Calculated properties

Q: What does r2SCAN+rVV10 give for C10H22N4S2 (P21/c)?
A: The formation energy is -0.1 eV per atom.

Task: estimate the DFT-r2SCAN result for Na2Cr2PaS6 (sodium chromium protactinium sulfide) (C2/m).
Answer: formation energy -1.4 eV per atom

Q: What does DFT-r2SCAN give for rock-salt TbSe (Fm-3m)?
A: The formation energy is -2.0 eV per atom.

Task: estimate the r2SCAN+U result for Pb2MnTeO6 (Fm-3m).
Answer: formation energy -1.5 eV per atom